Simulation summary

Lu₂BiO₂ in I4/mmm, (101) surface plane, Bi termination above O by DFT-r2SCAN => work function 3.79 eV
Ta₂NbMoB₄ in Amm2, (100) surface plane, NbB termination above TaB by DFT-r2SCAN => work function 3.55 eV